First-principles data

r2SCAN meta-GGA run on monoclinic Sc2Se2S in #12 finished: unit cell volume (Z = 4) = 474.8 Å³
rVV10 run on 1T-SiTe2 finished: unit cell volume = 86.14 Å³, number of atoms in the cell = 3
r2SCAN meta-GGA run on tetragonal Rb3SiF7 in #127 finished: unit cell volume (Z = 2) = 361.7 Å³
PBE+D3 run on tetragonal Pb2Rb2H5Br in #123 finished: unit cell volume (Z = 1) = 239.5 Å³
DFT (PBE) run on Ti2WNbSi4 in Pmm2 finished: unit cell volume (8 atoms) = 121.5 Å³
BLYP+D3 run on orthorhombic ZnCdSeTe in #25 finished: unit cell volume = 116.5 Å³, number of formula units Z = 1
r2SCAN meta-GGA run on Au2CoSn in Fm-3m finished: unit cell volume = 281.9 Å³, number of formula units Z = 4, volume per atom = 17.62 Å³
PET-MAD-S 1.6 (machine-learned potential) run on monoclinic Sn2Si3GeN8 in #6 finished: unit cell volume = 174.7 Å³, number of formula units Z = 1, volume per atom = 12.48 Å³
DFT (PBEsol) run on tetragonal TiZrPb2O6 in #87 finished: unit cell volume = 259.6 Å³, number of atoms in the cell = 20, volume per atom = 12.98 Å³
r2SCAN meta-GGA run on trigonal Al3CuHfSc in #164 finished: unit cell volume (Z = 2) = 200.3 Å³, volume per atom = 16.69 Å³
OFR2 run on triclinic Cd2Mg2SeS3 in #1 finished: unit cell volume = 187.0 Å³, number of formula units Z = 1, volume per atom = 23.38 Å³
DFT (PBE) run on Hg2MgZn3Se6 in Cm finished: unit cell volume (48 atoms) = 1285 Å³
rev-vdW-DF2 run on trigonal Ge2Bi2Se5 in #164 finished: unit cell volume (9 atoms) = 235.0 Å³
PET-OMat-S+D3(BJ) (machine-learned potential) run on trigonal Ge2Sn3S4Se6 in #156 finished: unit cell volume = 344.2 Å³, number of formula units Z = 1
HSE06 hybrid DFT run on monoclinic VCr4MnS8 in #10 finished: unit cell volume = 244.6 Å³, number of formula units Z = 1, volume per atom = 17.47 Å³
optB88-vdW run on Ni3Sn-type Al3La finished: unit cell volume = 179.8 Å³, number of atoms in the cell = 8
DFT (PBEsol) run on tetragonal Ni2CaGe2 in #139 finished: unit cell volume (10 atoms) = 160.7 Å³
DFT (PBEsol) run on CaTiF6 in Fm-3m finished: unit cell volume = 556.7 Å³, number of atoms in the cell = 32
r2SCAN meta-GGA run on monoclinic Hf7PdGe16O48 in #3 finished: unit cell volume = 995.0 Å³, number of atoms in the cell = 72
PBEsol+D3(BJ)-ATM run on cubic Ca3PBr3 in #221 finished: unit cell volume = 187.9 Å³, number of atoms in the cell = 7
r2SCAN+U+rVV10 run on Ni(OH)2 in Cm finished: unit cell volume = 148.2 Å³, number of atoms in the cell = 20
PET-MAD-S 1.6 (machine-learned potential) run on GeSb2Se2Te2 in I-4m2 finished: unit cell volume (Z = 2) = 414.2 Å³
GAM run on B2 MoW finished: unit cell volume = 31.63 Å³, number of formula units Z = 1, volume per atom = 15.81 Å³
MS2 run on HfC in P63mc finished: unit cell volume (Z = 4) = 114.6 Å³